| compound | symmetry | case | theory | remark | result |
|---|---|---|---|---|---|
| Ta₂NiPt | No. 99 | - | r2SCAN meta-GGA | - | colour parameter L* 79; a* (CIELAB colour) 1; color parameter b* -3; metric chroma C*_ab 3 |
| K₂HgO₂(001) [I4/mmm] on a K₃AuO(100) [Pm3̄m] substrate, fit 2 | - | - | r2SCAN+rVV10 | - | interfacial work of separation 0.240 J m⁻²; shortest interfacial contact distance 2.62 Å; interface dipole -0.836 eV |
| CaMg4Ag5 | P4/mmm | - | r2SCAN meta-GGA | - | bulk elastic modulus 62 GPa |
| CaLa₂Mg₃ | No. 123 | - | r2SCAN meta-GGA | - | bulk elastic modulus 31 GPa |
| NiGa₂CrO₆ | No. 15 | - | r2SCAN+U | without LO-TO splitting | highest optical phonon frequency at Γ 752 cm⁻¹ |
| In₃BP₄ | No. 115 | - | DFT (PBEsol) | - | single-crystal elastic constant C33 134.0 GPa; single-crystal elastic constant C44 45.21 GPa; Hill-averaged Poisson ratio 0.300; Vickers hardness (empirical model) 5.542 GPa; v_L (polycrystal) 5.256 km/s; polycrystalline shear wave velocity 2.808 km/s |
| InGaZnO₄(112̄0) [R3m] grown on BaMg₂As₂(0001) [P3̄m1] | - | - | r2SCAN+rVV10 with HSE06 band edges | - | valence band offset of InGaZnO₄ with respect to BaMg₂As₂ -1.95 eV; conduction band offset of InGaZnO₄ with respect to BaMg₂As₂ -0.540 eV |
| CaAg₄P₂ | No. 65 | at a pressure of 5 GPa | MACE-MPA-0 (machine-learned potential) | - | average volume per atom 18 Å3/atom |
| Ho₂Zn(SO₄)₂(TeO₃)₂ | No. 2 | for T = 300 K | r2SCAN meta-GGA | - | frequency below which phonons contribute 50% of κ_L 41 cm⁻¹; frequency below which phonons contribute 90% of κ_L 202 cm⁻¹ |
| HfIrCoZn | No. 216 | - | r2SCAN meta-GGA | - | calculated band gap E_g 0.0 eV |
| SrRh2O4 | Pmmn | (001) surface, ending in half a plane of O over half a plane of Rh, Sr, half a plane of O and 4 O, from the bulk band edges | HSE06 hybrid DFT | - | surface electron affinity 3.5 eV |
| BaPbSnO₄ | No. 36 | - | r2SCAN meta-GGA | - | average volume per atom 16 Å3/atom |
| CrB(111) [Cmcm] on a NaTmS₂(0001) [R3̄m] substrate | - | - | r2SCAN+rVV10 | - | shortest interfacial contact distance 2.62 Å; interface dipole 1.89 eV |
| Cs₃RbAg₂F₉ | No. 164 | - | r2SCAN shifted to the HSE06 gap | - | n(0) 2.53; electronic dielectric constant 6.38; optical constant n at 589 nm 2.33; birefringence in the long-wavelength limit 0.868; Δn at 589 nm 3.108; photon energy at which the direct absorption coefficient reaches 1 μm⁻¹ 1.08 eV |
| Rh₇Ir₂ | No. 162 | - | r2SCAN meta-GGA | - | formation enthalpy 0.0 eV per atom |
| LaNiZn₂Ga | No. 44 | - | r2SCAN meta-GGA | - | avg. Bader charge (La) 1.52 e; avg. Bader charge (Ni) -0.69 e; avg. Bader charge (Zn) -0.29 e; avg. Bader charge (Ga) -0.25 e |
| WPtAu | No. 129 | - | r2SCAN meta-GGA | - | resistivity × MFP, worst axis 26.1 ×10⁻¹⁶ Ω m² |
| La2OTe2 | Ibam | - | r2SCAN+SOC | The undoped crystal's own electrons and holes change the coefficient by 10 μV/K or more up to 10¹⁸ per cm³ at 600 K and up to 10¹⁹ at 900 K, and the second set's often at heavier doping and lower temperature too. Those values, of which some even have their sign reversed, hang on the gap, and on giving electrons and holes the same relaxation time. r2SCAN usually makes a gap too narrow. HSE06 gives these bands a gap of 0.59 eV | intrinsic Seebeck coefficient along the c axis at 300 K 59 μV K⁻¹; intrinsic Seebeck coefficient along the c axis at 600 K 13 μV K⁻¹; intrinsic Seebeck coefficient along the c axis at 900 K -11 μV K⁻¹ |
| Li2CuCo2O6 | C2/m | - | r2SCAN+U | - | bulk elastic modulus 118 GPa |
| BaCaNi4Ge2 | P-6m2 | - | r2SCAN meta-GGA | - | bulk elastic modulus 79 GPa |
| Ga5AlP2Sb4 | P1 | - | WC | - | calculated largest gap near E_F 0.443 eV; calculated occupied-unoccupied gap 0.443 eV |
| FeSi₂ | No. 64 | Al-on-Si substitution (Al_{Si}), Wyckoff site 16g, x = 0.13, y = 0.04, z = 0.73, growth conditions minimizing the defect's E_form | r2SCAN with HSE06 band edges | - | defect formation energy with E_F halfway between the VBM and CBM 0.13 eV |
| La₄AuTeSe₂ | No. 10 | - | r2SCAN+rVV10 | - | magnetization 0.014 T; degree of spin polarisation at the Fermi energy -6 % |
| KSn₂(AsO₄)₃ | No. 167 | - | r2SCAN meta-GGA | - | bandgap pressure coefficient α_P 101 meV/GPa; calculated volumetric deformation potential of the energy gap -11.0 eV; calculated change in the smallest direct energy gap per unit volumetric strain -11.0 eV; bulk modulus B 109 GPa |